Calculated properties

Compound & Space group & System & Method & Remark & Result \\
\hline
Fr2Pd3US6 & Fmmm & - & r2SCAN+rVV10 & - & calculated minimum direct band gap 0.27 eV; calculated band gap with SOC 0.07 eV \\
SnNi & Pm-3m & - & DFT-HSE06 & - & D(E) averaged from about 0.2 eV below to about 0.2 eV above E$_{F}$ 0.396 states/eV per atom; average v$_{F}$ 7.656 10⁵ m/s \\
La$_{8}$GeSe$_{7}$ & Fm-3m & - & DFT-HSE06 & - & calculated band gap 0.0 eV \\
rhombohedral I₆In₂NaY & R3, No. 146 & - & DFT-r2SCAN & - & average electron effective mass 1.45 m0 \\
CuNa$_{2}$As & Cmcm & - & HSE06 + SOC & - & thermopower S (undoped, a direction, 900 K) -85 μV/K; undoped b-axis Seebeck coefficient at 600 K -561 μV/K; undoped b-axis Seebeck coefficient at 900 K -442 μV/K; S$_{c}$ (undoped, 600 K) -616 μV/K; S$_{c}$ (undoped, 900 K) -406 μV/K \\
ordered WSi$_{0.25}$Ge$_{1.75}$ & Imm2 & - & BLYP & doubtful: it includes the strain energy of another functional's geometry & excess enthalpy over a mechanical mixture of I4/mmm WSi$_{2}$ and I4/mmm WGe$_{2}$ 11.25 meV atom⁻¹ \\
EuLiPSe$_{4}$ & Ama2 & - & BEEF-vdW & - & mean atomic volume 27 Å³/atom \\
(1 0 0)-oriented ordered Mg$_{0.5}$Zn$_{0.5}$O surface & Pmma & 10.6 Å film & DFT-r2SCAN & - & surface EA 2.4 eV \\
Sc$_{2}$BaF$_{8}$ & C2/m & - & DFT-r2SCAN & - & vibrational free energy at 50 K 51 meV atom⁻¹; vibrational free energy at 100 K 50 meV atom⁻¹; vibrational free energy at 200 K 39 meV atom⁻¹; vibrational free energy at 298 K 20 meV atom⁻¹; vibrational free energy at 600 K -79 meV atom⁻¹; vibrational free energy at 1000 K -267 meV atom⁻¹ \\
(1 1 0)-oriented AlZn$_{5}$Ag$_{4}$ surface & P4/mmm & 7.9 Å film & DFT-PBEsol & - & D(E) averaged from about 0.2 eV below to about 0.2 eV above E$_{F}$ 0.344 states/eV per atom \\
beta-Mo$_{2}$ZrO$_{8}$ & - & - & DFT-HSE06 & - & calculated band gap 4.3 eV \\
La8Sb5Se & I-4 & - & r2SCAN+rVV10 & - & 5d orbital population per La atom (occupied states) 2.2; La 5d-band center vs. E$_{F}$ (occupied states) -2.06 eV; 4f orbital population per La atom (occupied states) 0.2; La 4f-band center vs. E$_{F}$ (occupied states) -1.69 eV; 5s orbital population per Sb atom (occupied states) 1.5; Sb 5s-band center vs. E$_{F}$ (occupied states) -9.26 eV \\